{"formula": "tetragonal Ti3Ge", "sg": "I-4", "case": "u: 4.1, j: 0.29, double counting: fixed, bands: r2scan, kelvin: 600", "xc": "r²SCAN+DMFT at 600 K with U = 4.1 eV, J = 0.29 eV and a fixed double counting", "percentage of magnetic-ion-derived states at the poorer edge of the DMFT gap Eg, reported as 0 if Eg is zero or set by a wide band [%]": 0.00}
{"formula": "MgNbRuIn", "sg": "F-43m", "xc": "r2SCAN", "rigidity modulus [GPa]": 50.0, "E [GPa]": 135, "Poisson's ratio": 0.35, "mass density [g/cm3]": 8.21, "hydrostatic bulk modulus [GPa]": 152, "AU": 1.2}
{"formula": "tetragonal ZrSiO4 (zirconium orthosilicate)", "sg": "I41/amd", "xc": "r2SCAN", "bandgap at 300 K computed with the r²SCAN functional [eV]": 4.49, "expt.": "band gap = 6.5 eV (body-centred tetragonal, approximate experimental value)"}
{"formula": "monoclinic VO2F (vanadium dioxyfluoride)", "sg": "Cc", "xc": "r2SCAN", "lattice vibrational free energy at 50 K [meV atom⁻¹]": 73, "lattice vibrational free energy at 100 K [meV atom⁻¹]": 72, "lattice vibrational free energy at 200 K [meV atom⁻¹]": 63, "lattice vibrational free energy at 298 K [meV atom⁻¹]": 48, "lattice vibrational free energy at 600 K [meV atom⁻¹]": -35, "lattice vibrational free energy at 1000 K [meV atom⁻¹]": -199}
{"formula": "Sr8CaCu4Re3O24", "sg": "Pm-3m", "xc": "r²SCAN+U", "rhenium electric field gradient (EFG) asymmetry parameter": 0.00, "size of the Re NMR quadrupolar coupling CQ [MHz]": 1013, "highest-frequency Re NQR line [MHz]": 304}
{"formula": "In5N2PAs2", "sg": "Imm2", "case": "(100) surface, 3.9 Å film", "xc": "LDA", "computed Eg [eV]": 1.38}
{"formula": "triclinic Pd13As2", "sg": "P-1", "xc": "r2SCAN", "Pd 4d projected DOS at the Fermi level (states/eV per Pd atom)": 0.54, "As 4s projected DOS at the Fermi level (states/eV per As atom)": 0.11, "As 4p projected DOS at the Fermi level (states/eV per As atom)": 0.34}
{"formula": "triclinic NaCu(IO3)3", "sg": "P-1", "xc": "r2SCAN", "Curie point temperature [K]": 1.3, "mean-field estimate of the ordering temperature [K]": 2.9, "ΘCW [K]": -2.4, "spin wave (SW) bandwidth WSW [meV]": 1.9}